DFT (r2SCAN) gives CrMnRu in Imma a d ln M/d ln V of 5.24 and a bulk modulus of elasticity of 161 GPa.
DFT (r2SCAN) predicts that Sc$_{8}$IrAu$_{2}$ in C2/m has a d ln M/d ln V of 0.24 and a bulk modulus of elasticity of 88.7 GPa.
DFT (r2SCAN) predicts that CoRuGaGe in F$\bar{4}$3m has a d ln M/d ln V of 3.46 and a bulk modulus of elasticity of 194 GPa.
DFT (r2SCAN) gives CrRu$_{4}$Al$_{3}$ in P4/mmm a d ln M/d ln V of 3.37 and a bulk modulus of elasticity of 223 GPa.
DFT (r2SCAN) predicts that NbFeRuPt in Pmmm has a d ln M/d ln V of 1.15 and a bulk modulus of elasticity of 236 GPa.
DFT (r2SCAN) gives Ni$_{8}$Si in I4/mmm a d ln M/d ln V of 2.70 and a bulk modulus of elasticity of 218 GPa.
DFT (r2SCAN) predicts that Ti$_{4}$V$_{2}$In$_{5}$ in P2/m has a d ln M/d ln V of 10.2 and a bulk modulus of elasticity of 93.8 GPa.
DFT (r2SCAN) predicts that LaY$_{2}$Fe$_{9}$ in R$\bar{3}$m has a d ln M/d ln V of 0.82 and a bulk modulus of elasticity of 91.3 GPa.
r²SCAN+U gives Ag$_{2}$Mn$_{3}$(P$_{2}$O$_{7}$)$_{2}$ in P$\bar{1}$ a d ln M/d ln V of 0.03 and a bulk modulus of elasticity of 99.8 GPa.
DFT (r2SCAN) predicts that Mn3Co4Ga in I4/mmm has a d ln M/d ln V of 0.46 and a bulk modulus of elasticity of 197 GPa.
r²SCAN+rVV10 predicts that Eu$_{4}$Bi$_{2}$O in I4/mmm has a d ln M/d ln V of 0.00 and a bulk modulus of elasticity of 47.6 GPa.
DFT (r2SCAN) gives YbNbO$_{4}$ in C2/c a d ln M/d ln V of 0.01 and a bulk modulus of elasticity of 156 GPa.
DFT (r2SCAN) gives Fe$_{3}$Co$_{3}$Ni$_{2}$ in Immm a d ln M/d ln V of 0.41 and a bulk modulus of elasticity of 201 GPa.
DFT (r2SCAN) gives inverse Heusler Fe$_{2}$NiGa a d ln M/d ln V of 0.72 and a bulk modulus of elasticity of 175 GPa.
DFT (r2SCAN) predicts that ScCoAl in Amm2 has a d ln M/d ln V of 3.03 and a bulk modulus of elasticity of 108 GPa.